DFT results

formula; space group; case; functional; remark; result
zincblende InAs; -; Zn at an interstitial site (Znᵢ), optimal growth conditions for forming the defect; r2SCAN+rVV10 with HSE06 band edges; -; "ΔE_f(q = +2) with the Fermi energy at the VBM 0.39 eV; ΔE_f(q = +1) with the Fermi energy at the VBM 0.80 eV; ΔE_f(q = 0) with the Fermi energy at the VBM 1.22 eV"
AgAu6Ge; P4/mmm; -; r2SCAN; -; formation energy from the elements 0.06 eV atom⁻¹
triclinic Li₂MgSnSe₃S; P1; -; r2SCAN; without LO-TO splitting; highest optical phonon frequency at Γ 362 cm-1
monoclinic ZnGa₄Bi; C2/m; -; r2SCAN; -; average volume per atom 21.6 Å³/atom
orthorhombic CuCoPtS₄; Imma; holes; r2SCAN+SOC; The undoped crystal's own electrons and holes change the coefficient by 10 μV/K or more up to 10¹⁹ per cm³ at 600 K and up to 10²⁰ at 900 K, and the second set's often at heavier doping and lower temperature too. Those values, of which some even have their sign reversed, hang on the gap, and on giving electrons and holes the same relaxation time. r2SCAN usually makes a gap too narrow. HSE06 gives these bands a gap of 1.16 eV; "peak τ-scaled power factor σS²/τ at 300 K 17 ×10¹⁰ W/(m K² s); peak τ-scaled power factor σS²/τ at 600 K 42 ×10¹⁰ W/(m K² s); peak τ-scaled power factor σS²/τ at 900 K 53 ×10¹⁰ W/(m K² s)"
cubic V₃Sn; Pm3̄n; neutral Sn vacancy (Vac_Sn), Sn-rich regime; r2SCAN; ends as V on Sn's site beside a vacancy of V; E_f 3.56 eV
MgSc₂S₄(110) on a CuInS₂(110) substrate; -; -; r2SCAN+rVV10; -; "separation work 0.614 J/m^2; shortest distance across the interface 2.43 Å; interfacial dipole energy -0.727 eV"
Ca2Zn5Si3; P-4m2; -; r2SCAN; -; "bare plasma frequency ω_pl 5.04 eV; root-mean-square Fermi velocity 7.45 ×10⁵ m/s; interconnect figure of merit ρλ 15.9 ×10⁻¹⁶ Ω m²; minimum unscreened plasma frequency 2.31 eV; largest principal plasma frequency 5.96 eV; product of resistivity and electron mean free path along the most favourable axis 11.8 ×10⁻¹⁶ Ω m²"
trigonal FeAl₂Sb₃; P3m1; -; r2SCAN; -; "crystallographic density D_x 4.56 g/cc; cohesive energy (E_coh) 3.23 eV atom⁻¹"
ZnInGaO4; R3m; Na on In's site, in the growth that favours it most; r2SCAN with HSE06 band edges; further charges may be stable; "ΔE_f(q = 0) with the Fermi energy at the VBM 4.60 eV; ΔE_f(q = -1) with the Fermi energy at the VBM 4.91 eV; ΔE_f(q = -2) with the Fermi energy at the VBM 6.01 eV"
cubic Zn₂Sn₃O₈; P4₃32; -; HSE06; -; computed E_g (direct) 3.59 eV
Pt(110) on a trigonal Si₃N₄(101̄0) substrate; -; -; r2SCAN+rVV10; -; "shortest distance across the interface 2.07 Å; interfacial dipole energy -0.888 eV"
rhombohedral Sc₄PtNi₂Sn; R3̄m; -; HSE06; -; bulk modulus B 110 GPa
orthorhombic Ca₂Au₃Ga₄; Cmce; -; r2SCAN; -; "EFG V_zz (Ca) -1.76 ×10²¹ V/m²; EFG asymmetry parameter η at the Ca site 0.62; modulus of the calcium nuclear quadrupole coupling e²Qq/h 1.74 MHz; highest Ca NQR frequency 0.357 MHz"
monoclinic Ag₂PbMnBr₈; P2/m; -; r2SCAN+U+rVV10; -; "EFG V_zz (Ag) -3.77 ×10²¹ V/m²; EFG asymmetry parameter η at the Ag site 0.47; EFG V_zz (Pb) 13.4 ×10²¹ V/m²; EFG asymmetry parameter η at the Pb site 0.57; EFG V_zz (Mn) 1.63 ×10²¹ V/m²; EFG asymmetry parameter η at the Mn site 0.64"
tetragonal AgMg₂GaS₄; I4̄2m; (110) facet, AgGaS₂ termination above S, from the bulk band edges; HSE06; -; surface electron affinity χ 3.72 eV